DFT results

Crystal  Space group  Functional  λ at the reflectance dip [nm]  Reflectivity at the bottom of the spectral dip [%]
Ag6AlSb  P4/mmm  r²SCAN  500  57
Sc4Ir3In  P4/mmm  r²SCAN  500  31
CuAl  P6/mmm  r²SCAN  440  51
Y8P3NSe4  R-3m  r²SCAN  590  13
ScMgPd2  Fm-3m  r²SCAN  400  33
BaRh2  Fd-3m  r²SCAN  430  39
Hf2TiAlN  P4/mmm  r²SCAN  660  45
ScCoGe  P-62m  r²SCAN  570  46
NiRhCuSb  F-43m  r²SCAN  580  35
LaP  P6_3/mmc  r²SCAN+rVV10  690  31
K2CaInSb2  Ibam  r²SCAN+rVV10  510  30
ScCuAl  P-62m  r²SCAN  570  52
BaSrMg2  P4/mmm  r²SCAN  650  49
BaPt3Ga4  P4/mmm  r²SCAN  600  58
Ca3Ru4Si4  I-43m  r²SCAN  570  37
Y3Pt8Au  R3m  r²SCAN  660  52
Zr3NiRh2Zn3  P-62m  r²SCAN  690  53
Ag4Te  I4/m  r²SCAN  390  45
ZrNb7  R-3m  r²SCAN  560  51
LaPtAu4  R3m  r²SCAN  560  50
CaYPd4Sn2  P-6m2  r²SCAN  470  30
NbPd4Ge  C2/c  r²SCAN  460  54
YMgInGe2  P3m1  r²SCAN  530  47
CsTlSb  P-1  r²SCAN+rVV10  700  31
V2Co2Zn  P4/mbm  r²SCAN  440  59
Pt2TiGa  Pmmn  r²SCAN  530  48
Ca2Cu4Sn3Ge  P-4m2  r²SCAN  510  36
MnCo2Zn  Imm2  r²SCAN  550  46
Cu12ZnGe3  P4/mmm  r²SCAN  400  43
Mg5Pd3  I4/mcm  r²SCAN  430  52
Nb2NiZn  P4/mmm  r²SCAN  540  51
Ta2PdS5  Cmcm  r²SCAN+rVV10  560  31